Calculated properties

crystal; space group; case; method; result
Fe2TeO6; P42/mnm; (001) surface, ending in FeO2 over TeO2; r²SCAN+U; "outward shift δz of outer O atoms with respect to mid-slab 0.00 Å; outward shift δz of outer Fe atoms with respect to mid-slab -0.23 Å"
Cr₂NiIr; P4/mmm, no. 123; -; DFT (r2SCAN); "antiferromagnetic-to-paramagnetic transition temperature 1550 K; T_MFA 2160 K; Curie-Weiss temperature θCW -1860 K; width of the magnon spectrum 572 meV; maximum magnon velocity v_max 130 km/s"
Sr₆SSe₃Te₂; C2/m, no. 12; cell parameters taken from Ba₆SSe₃Te₂; DFT (r2SCAN); "average nearest-neighbour interatomic distance 3.243 Å; avg. NN distance at the Sr site (6 neighbors) 3.379 Å"
CdSn₂O₂IBr; Cm, no. 8; -; r²SCAN+rVV10 shifted to the HSE06 gap; "zero-frequency electronic refractive index 2.35; high-frequency dielectric constant 5.54; optical constant n at 589 nm 2.52; Δn (long-wavelength limit) 0.227; birefringence at a wavelength of 589 nm 0.347; direct absorption onset at α = 1 μm⁻¹ 2.58 eV"
LaMg₂TaN₄; Pmn2₁, no. 31; at a temperature of 300 K; DFT (r2SCAN); "median speed of heat-carrying phonons along the lowest-κ direction 1.9 km/s; median phonon scattering time for heat-carrying modes in the direction of poorest heat conduction 34 ps"
Bi₂(SO₄)₃; C2/c, no. 15; -; DFT (r2SCAN); energy separation between the two highest valence bands 0.08 eV
DyScSb; P4/nmm; -; r²SCAN+rVV10; "non-4f contribution to the total magnetic moment 0.33 μB per formula unit; magnetisation excluding the 4f contribution 0.052 T; percent spin polarization at the Fermi level excluding 4f moments 25"
SrPbS₂; P4/mmm, no. 123; -; r²SCAN+rVV10; volume 26.7 Å3/atom